First-principles data

Formula, Space group, Functional, Result
ordered AgBr0.75I0.25, Pm-3m, vdW-DF-cx, conventional cell volume (8 atoms) 197.8 Å³
Sc2SeSi, R-3m, AM05, "conventional cell volume (hexagonal axes, Z = 3) 237.7 Å³"
Pd3HgPbSe2, R-3m, r²SCAN, "conventional cell volume (hexagonal axes, 21 atoms) 438.1 Å³"
ordered Sn0.5Ge0.2Si0.3, Imm2, vdW-DF2, conventional cell volume (20 atoms) 624.7 Å³